Calculated properties

Within r2SCAN+rVV10, RuSe2Br6 in C2/m is found to have an electron density of states mass of 2.1 m_e, an effective density of conduction states at 300 K of 7.7e+19 per cm³, a distance to the next conduction band of 0.39 eV, a hole mass of 1.8 m_e, a hole density of states mass of 1.9 m_e and an effective density of valence states at 300 K of 6.4e+19 per cm³.